DFT results

We ran HSE on GaAgFr2F6 (space group Fm-3m) (-0.75% biaxial strain parallel to (111)) and found that its calculated band gap is 4.83 eV.

In experiments on unstrained BaB2O4 (β, R3c), the band gap is 6.2 eV (single crystal, 298 K, direct). When β-BBO (BaB2O4) (-2% [0001] uniaxial strain) is calculated with HSE, the calculated band gap is 6.68 eV.

We ran HSE on RbLiCd3O4 (space group Cm) (+1% uniaxial strain along [010], other dimensions held) and found that its calculated band gap is 2.07 eV.

When PbRaGe (space group Pnma) is calculated with HSE, the calculated band gap is 0.59 eV.

We ran GGA-PBEsol on VSrO3 (space group R-3m) and found that its calculated band gap is 0.00 eV.

When Al4ZnPd3Sr2 (space group P-4m2) is calculated with HSE, the calculated band gap is 0.00 eV.

We ran HSE03 on LaCaNaBr6 (space group P3) and found that its calculated band gap is 4.84 eV.

When SnMg2LaSi (space group I4mm) is calculated with r²SCAN, the calculated band gap is 0.00 eV.